Formula & Space group & Functional & Remark & Result \\
\hline
monoclinic HfO2 & - & PET-OMat-S (machine-learned potential) & - & unit cell volume 140.1 Å³; number of atoms in the cell 12 \\
K6Ba6In5AlP12 & P21212 & r2SCAN+rVV10 & - & unit-cell volume (Z = 2) 1814 Å³ \\
NbSe & P-6m2 & MS-PBEl & - & unit cell volume 35.17 Å³; number of formula units Z 1; volume per atom 17.59 Å³ \\
Li16Ta15NbO48 & Cm & r2SCANh & - & unit cell volume 1610 Å³; number of formula units Z 2 \\
Mg & Im-3m & GGA-PBE & - & conventional cell volume 45.75 Å³; number of atoms in the cell 2 \\
Na6CrFeSi2C2O14 & Pm & HSE & not the ground state & unit cell volume 301.6 Å³; number of formula units Z 1 \\
WRe2Te4 & P-1 & r2SCAN+rVV10 & - & unit cell volume (Z = 2) 352.8 Å³; volume per atom 25.20 Å³ \\
ordered Zr0.5Ti0.5Te2 & C2/m & r2SCAN+D3(BJ) & - & cell volume V 347.1 Å³; number of atoms in the cell 12 \\